First-principles data

DD-RSH-CAM run on YPSe3S (P-1, no. 2), sulfur self-interstitial finished: (+2/0) thermodynamic transition level above the valence band edge = 0.34 eV, (+2/0) thermodynamic transition level below the conduction band edge = 2.25 eV
PBEsol run on potassium hexafluorotantalate (P4_2/mcm, no. 132) finished: minimum optical phonon frequency ω_min at the Γ point (imaginary modes negative) = 18.91 cm^-1, ⟨ε∞⟩ = 2.045, static refractive index n(0) averaged over directions = 1.430, birefringence n∥ − n⊥ relative to the optic axis = 0.006